In1 P1 S4 in C2/m, No. 12 / r2SCAN+rVV10 / overall nucleus-to-nucleus thickness of the 2D sheet: 3.94 Å / bulk layer spacing d: 6.09 Å / shortest interlayer contact distance d$_{min}$: 3.53 Å